First-principles data

| Compound | Space group | Functional | Remark | Magnetic moment [μB per formula unit] |
|---|---|---|---|---|
| 1T-TaSe2 | - | rev-vdW-DF2 | - | 0.00 |
| MnAl3 | #69 | HSE06 | another spin order may be lower | 3.53 |
| LiHf2Re | #225 | r2SCAN | - | 0.00 |
| LiBe3BO5 | P1 | PBEsol | - | 0.00 |
| Al2Si2O5(OH)4 | #1 | r2SCAN+D4 | - | 0.00 |
| RbNa3HF3 | #221 | r2SCAN | - | 0.00 |
| Ca8GeSb | #99 | vdW-DF-cx | - | 0.00 |
| CuMn2InS4 | I-42m | PBEsol+U | - | 0.00 |
| BaRu2Sb2S | P4/mmm | WC | another spin order may be lower | 1.23 |
| Pt3Ni4 | #166 | r2SCAN | other calculations of this phase find no net moment | 3.99 |
| Sr2Fe4Cr2O11 | #1 | r2SCAN+U | - | 0.00 |
| Zr5NiSb3 | P63/mcm | r2SCAN | - | 0.00 |
| TlCrOsO6 | #149 | PBEsol+SOC | other calculations of this phase find no net moment | 2.73 |
| TlHF2 | #140 | r2SCAN | - | 0.00 |
| LiNi(CO3)(SO4) | #4 | r2SCAN+U | - | 0.00 |
| BaMg4SnBi2 | R-3m | PBE0 | - | 0.00 |